Computed values

crystal & symmetry & functional & result \\
\hline
CsN2V & Fd-3m, #227 & SG4 & conventional cell volume 568.6 Å³; number of formula units Z 8 \\
C2TaW2 & Immm, #71 & PBEsol & volume of the conventional unit cell 118.5 Å³; number of atoms in the cell 10; volume per atom 11.85 Å³ \\
H2O4RhTl & P21, #4 & r2SCAN+rVV10 & volume of the unit cell 153.3 Å³; number of atoms in the cell 16; volume per atom 9.580 Å³ \\
HfRh & P4/mmm & r²SCAN & conventional cell volume (Z = 1) 34.21 Å³ \\
Al4MnRh2 & P4/mmm, #123 & PBEsol & conventional cell volume (Z = 1) 99.90 Å³ \\
RbH6Si12C12O3I & P21/m, #11 & r²SCAN & cell volume (70 atoms) 875.0 Å³ \\
rhombohedral tungsten disulphide & - & LDA & volume of the unit cell (hexagonal axes, Z = 3) 152.4 Å³ \\
Ca2Ga4Ge2LaSi2Y & C2/m, #12 & HISS & unit cell volume (Z = 2) 530.9 Å³ \\
Al3RhS6 & R-3, #148 & r²SCAN & unit-cell volume (hexagonal axes, Z = 3) 525.8 Å³; volume per atom 17.53 Å³ \\
YTeI & P4/nmm & PET-OMat-S+D3(BJ) (machine-learned potential) & cell volume V 183.3 Å³; number of formula units Z 2 \\
SrNiGa2 & Cmcm & r²SCAN & volume of the unit cell 325.6 Å³; number of formula units Z 4 \\
Co7Cu5 & P3m1, #156 & EAM (force field) & cell volume V 137.4 Å³; number of atoms in the cell 12 \\
Cl11Mo3O3 & Cm, #8 & r²SCAN & unit-cell volume 926.2 Å³; number of formula units Z 2 \\
Cd2Pb2Se5Sn & R-3m, #166 & r²SCAN & unit cell volume (hexagonal axes, 30 atoms) 790.9 Å³; volume per atom 26.36 Å³ \\
LaTl2 & Cmmm & r²SCAN & volume of the conventional unit cell (Z = 4) 358.2 Å³ \\
Cd2HgTe3 & Cc, #9 & r2SCAN+rVV10 & cell volume (24 atoms) 832.6 Å³; volume per atom 34.69 Å³ \\
AlInN2 & R-3m & rev-vdW-DF2 & cell volume (hexagonal axes) 257.8 Å³; number of atoms in the cell 24 \\
AgEuFTe & P4/nmm, #129 & SevenNet-0 (machine-learned potential) & volume of the conventional unit cell 180.4 Å³; number of atoms in the cell 8 \\
SSbTh & P4/nmm, #129 & r2SCAN+SOC & volume of the conventional unit cell 151.4 Å³; number of formula units Z 2; volume per atom 25.23 Å³ \\
SiS2-type beryllium bromide & - & r2SCAN+D3(BJ) & cell volume 316.8 Å³; number of formula units Z 4; volume per atom 26.40 Å³ \\
rocksalt ytterbium monoxide & - & r²SCAN & unit cell volume 108.3 Å³; number of formula units Z 4 \\
niobium phosphide & P-6m2, #187 & SevenNet-l3i5 (machine-learned potential) & unit cell volume 32.14 Å³; number of formula units Z 1 \\
Hf3MoO9 & P-1, #2 & r²SCAN & unit-cell volume (26 atoms) 305.5 Å³ \\
Mg6SiSn2 & Immm & MACE-MPA-0+D3(BJ) (machine-learned potential) & unit cell volume 420.7 Å³; number of formula units Z 2 \\